Within r2SCAN+U shifted to the HSE06 gap, ferric titanate (Fe₂TiO₅) (space group C2/c) is found to have a refractive index along the c axis at 589 nm of 2.41, a refractive index n at 589 nm for polarisation normal to (100) of 2.50 and a refractive index along the b axis at 589 nm of 2.53. Measurements on Fe2TiO5 (pseudobrookite, Cmcm) find a refractive index of 2.39 (at 589 nm).